Computed values

Sr$_3$Ca$_2$Pt$_4$Zn$_2$P$_6$ in P-3m1 by DFT-r2SCAN -> energy above competing phases 20 meV/atom
CaPt$_3$B in P4mm by DFT-r2SCAN (remark: with spin-orbit coupling) -> energy above competing phases 50 meV/atom
BaAl$_2$HfO$_6$ in P-1 by DFT-r2SCAN -> energy above competing phases 35 meV/atom
Ta$_2$NbN$_3$ in P-62m by DFT-r2SCAN -> energy above competing phases -6 meV/atom, states at Fermi level 0.10 per eV per atom
Pt$_7$I$_8$Br$_6$ in Cmce by DFT-r2SCAN -> energy above competing phases 34 meV/atom
YFeSc$_2$O$_6$ in Ibca by r²SCAN+U -> energy above competing phases 87 meV/atom
Ga$_2$IrO$_6$ in P312 by DFT-r2SCAN -> energy above competing phases 124 meV/atom
Bi15Sc16HfS48 in R3 by DFT-r2SCAN (remark: with spin-orbit coupling) -> energy above competing phases 61 meV/atom
BiSc3O6 in P21/c by r²SCAN+rVV10 -> energy above competing phases 45 meV/atom
CrAs in P63/mmc by DFT-r2SCAN -> energy above competing phases -106 meV/atom
Ti$_2$SiS$_5$ in P1 by r²SCAN+rVV10 -> energy above competing phases 67 meV/atom, cohesive energy 5.01 eV/atom, states at Fermi level 0.30 per eV per atom
Li$_6$Bi$_2$O$_7$ in P2$_1$/c by DFT-r2SCAN (remark: with spin-orbit coupling) -> energy above competing phases 54 meV/atom
ZnNi$_2$GeO$_5$ in Imma by r²SCAN+U -> energy above competing phases 30 meV/atom
PrNi2Bi2 in P4/nmm by r²SCAN+rVV10 (remark: with spin-orbit coupling) -> energy above competing phases 146 meV/atom
NiFeHfO$_5$ in P2$_1$/c by r²SCAN+U -> energy above competing phases 117 meV/atom